LDA gives rhombohedral NbLiO$_{3}$ in No. 161 a unit cell volume (hexagonal axes, 30 atoms) of 304.6 Å³ and a volume per atom of 10.15 Å³.
r2SCAN gives MoRu in No. 166 a unit cell volume (hexagonal axes, Z = 3) of 87.53 Å³.
PBE predicts that double perovskite WCa$_{3}$O$_{6}$ has a unit cell volume of 263.2 Å³ and a number of formula units Z of 2.
vdW-DF-C09 predicts that IrAlF$_{6}$ in No. 148 has a unit cell volume (hexagonal axes) of 260.1 Å³ and a number of formula units Z of 3.
TM gives Tl$_{2}$SnSe$_{2}$O$_{8}$ in No. 166 a unit cell volume (hexagonal axes, 39 atoms) of 616.0 Å³.
MACE-MPA-0 (machine-learned potential) gives vacancy-ordered double perovskite SnRb$_{2}$Cl$_{6}$ a unit cell volume of 1135 Å³, a number of formula units Z of 4 and a volume per atom of 31.53 Å³.
r2SCAN+rVV10 predicts that NbAg$_{3}$O$_{4}$ in No. 121 has a unit cell volume (16 atoms) of 256.4 Å³.
PBEsol predicts that CuPt$_{4}$ in No. 139 has a unit cell volume of 143.2 Å³ and a number of formula units Z of 2.